At the r2SCAN with HSE06 band edges level, Ge vacancy in Ag2SnGeS4 (space group Pmn21) (in the growth that favours it most) shows a formation energy (charge -4, Fermi level at VBM) of 7.46 eV. According to r2SCAN, FeGa intermetallic (space group R3̄m) has a N(E_F) of 0.48 per eV per atom. At the r2SCAN level, the (012) surface of Mn3CoB4 (space group Pm) (ending in 2 B over 2 Mn) shows a work function Φ of 4.75 eV. According to Boltzmann equation in the hybrid HSE06, calcium titanate (space group R3̄) (temperature: 300) has a Tr(κ_ph)/3 at 300 K at the HSE06 level of 7.5 W/(m K), a lowest directional lattice thermal conductivity at 300 K from the Boltzmann transport equation with HSE06 of 7.04 W/(m K), a ratio of largest to smallest principal lattice thermal conductivity at 300 K from the phonon Boltzmann equation at the HSE06 level of 1.11, a HSE06-BTE average phonon linewidth normalized by frequency at 300 K of 2.75 % and a ratio of coherences' conductivity κ_C to total lattice thermal conductivity at 300 K (Boltzmann equation, HSE06) of 8.02 %. Experimentally, CaTiO3 (Pnma) has a thermal conductivity of 4.7 W/(m K) (ceramic, 298 K, 2.2% porosity). According to MS0, In₂Se₅ (indium selenide) (space group I4/m) (remark: doubtful: it includes the strain energy of another functional's geometry) has an enthalpy of formation of -0.34 eV per atom. According to r2SCAN, LiEuGe₂ (lithium europium germanide) (space group Pnma) has a maximum integrated spin magnetization within an atomic sphere of 6.76 μB and an energy change from the most favourable altermagnetic order to the most favourable competing order of -0.9 meV per magnetic atom. According to LAK, a C_N center (site 1 of 4) in In₄Ga₃N₇ (indium gallium nitride) (space group I4̄m2) (C doping level: 14.3%) has a calculated highest occupied to lowest unoccupied eigenvalue gap of 0.000 eV. According to r2SCAN+rVV10, C7H15ClN2O4 (space group P1) has a C 2p PDOS per atom integrated over occupied states of 2.9, an occupied C 2p band center relative to the valence band maximum of -4.91 eV, a H 1s PDOS per atom integrated over occupied states of 0.7, an occupied H 1s band center relative to the valence band maximum of -5.21 eV, an O 2p PDOS per atom integrated over occupied states of 4.7 and an occupied O 2p band center relative to the valence band maximum of -3.51 eV. According to r2SCAN+rVV10, a tetragonal NbAs(001)/tetragonal BaSe₃(001) junction has a smallest cross-interface atomic separation of 2.57 Å. According to r2SCAN+U, Na₂TiCl₄ (sodium titanium chloride) (space group Pbam) (at T = 300 K) has a median mean free path of heat-carrying phonons of 4.8 nm, a median group velocity v_g of the heat carriers of 2.2 km/s and a median relaxation time of heat-carrying phonons of 2.2 ps. According to r2SCAN, Ta₂Nb₅Mo intermetallic (space group I4/mmm) has an electric field gradient V_zz at Ta of 2.92 ×10²¹ V/m², an EFG asymmetry (Ta) of 0.00, a magnitude of the Ta quadrupole coupling constant of 224 MHz, a frequency of the uppermost Ta NQR line of 48.0 MHz, an electric field gradient V_zz at Mo of -1.17 ×10²¹ V/m² and an EFG asymmetry (Mo) of 0.00. According to r2SCAN, BaNi2Cu (space group R3m) has a Ba 5p PDOS per atom integrated over occupied states of 6.0, an E_F-referenced center of mass of the occupied Ba 5p partial DOS of -13.90 eV, a Ni 3d PDOS per atom integrated over occupied states of 9.0, an E_F-referenced center of mass of the occupied Ni 3d partial DOS of -1.67 eV, a Cu 3d PDOS per atom integrated over occupied states of 9.8 and an E_F-referenced center of mass of the occupied Cu 3d partial DOS of -3.18 eV.